First-principles data

* Nb2Ru2CN (space group Pm), at the lattice parameters of Mo2Ru2CN: r2SCAN+SOC density of states within about 0.2 eV of the Fermi level 0.639 states/eV per atom
* orthorhombic yttrium tungstate, O_i defect, under the most favorable growth conditions for the defect: r2SCAN with HSE06 band edges formation energy with Fermi level in mid gap 2.15 eV
* Cs2RbYCl6 (space group Pmmn): r2SCAN+rVV10 formation energy -2.52 eV/atom
* CaCrSi4O10 (space group P4/ncc), T = 300 K: r2SCAN+U lattice thermal conductivity within one 100 nm grain (c) 0.98 W/(m K)
* SbNOF6 (space group P-1): HSE06 hybrid DFT calculated least direct gap 5.16 eV
* TiCoSn (space group Pnma): r2SCAN meta-GGA elastic constant (C44) 59.6 GPa, elastic constant (C55) 76.2 GPa, elastic constant (C66) 56.6 GPa
* Cmcm Sr2Ta2O7(010) on P-4m2 AlInAs2(001) [zincblende (100)], fit 2: r2SCAN+rVV10 with HSE06 band edges valence offset (film less substrate) -3.16 eV, conduction offset (film less substrate) -0.197 eV
* Hg2SiTe4 (space group I-42m): DFT (PBEsol) (remark: without LO-TO splitting) highest zone-center phonon frequency 354 cm-1
* gallium germanium telluride (GaGeTe) (space group R-3m): r2SCAN+rVV10 with HSE06 band edges p type limit above valence band -0.93 eV, n type limit below conduction band 0.03 eV
* YPtAl3 (space group I4mm): r2SCAN meta-GGA states at the Fermi level per eV per atom of its element (Y 4d) 0.74, states at the Fermi level per eV per atom of its element (Pt 5d) 0.18, states at the Fermi level per eV per atom of its element (Al 3p) 0.28
* Sr3Pb2Ti6SnO18 (space group Amm2): r2SCAN meta-GGA shear modulus 39 GPa, Young's modulus 99 GPa
* SbSiTe3 (space group R-3), V_Sb defect: the study of a defect (r2SCAN+rVV10, against HSE06's band edges) defect's formation energy in mid-gap, under the growth that favours it -0.23 eV
* Hf4TiS5Se5 (space group P3m1), (0001)-plane biaxial strain: +2%, cell clamped out of plane: r2SCANh calculated smallest direct gap 0.962 eV
* Sc8CTe3Se3 (space group R-3m): r2SCAN meta-GGA states at the Fermi level per eV per atom of its element (Sc 3d) 0.86, states at the Fermi level per eV per atom of its element (C 2p) 0.015, states at the Fermi level per eV per atom of its element (Te 5s) 0.005, states at the Fermi level per eV per atom of its element (Te 5p) 0.046, states at the Fermi level per eV per atom of its element (Se 4p) 0.036
* beta-silicon nitride, Al_Si-C_Si complex: HSE06 hybrid DFT (remark: the host may rearrange around Al_Si–C_Si(+1); shallow levels aren't counted) highest stable charge 1 e
* BaLaCu2As2 (space group P-3m1): DFT-LDA formation energy -0.87 eV/atom
* AgSe2 (space group Pnnm): r2SCAN meta-GGA nearest neighbours (Se–Se) 2.31 Å, nearest neighbours (Ag–Se) 2.75 Å
* InTe (111)/MoN (11-20) interface: r2SCAN+rVV10 work of separation 1.77 J/m², shortest distance across 2.32 Å, contact potential 0.0129 eV
* CsRbB2Cl8 (space group P-3): r2SCAN+rVV10 volume 27.4 Å³/atom
* SrMg2Zn2Ga2 (space group R-3m): r2SCAN meta-GGA permittivity at 633 nm (ε1) 9.8, permittivity at 633 nm (ε2) 21
* bixbyite dysprosium oxide, Zn_i defect, under the most favorable growth conditions for the defect: r2SCAN with HSE06 band edges formation energy with Fermi level at valence band top (charge +2) -3.69 eV, formation energy with Fermi level at valence band top (charge +1) 0.81 eV, formation energy with Fermi level at valence band top (charge 0) 4.71 eV, formation energy with Fermi level at valence band top (charge -1) 9.56 eV, formation energy with Fermi level at valence band top (charge -2) 14.82 eV
* La2Pd4GaSi3 (space group P-4m2), (001) surface, terminated by half a layer of La over Pd: r2SCAN meta-GGA work function 2.18 eV
* MgLaNiAl (space group Cmc21): PBEsol+DMFT largest lasting moment of a d shell in the paramagnet 0.031 μB, largest instantaneous moment of a d shell 0.954 μB, mass enhancement of the quasiparticles 1.055
* perovskite strontium hafnium sulfide (space group Pnma): r2SCAN meta-GGA net magnetic moment 0.00 μB/atom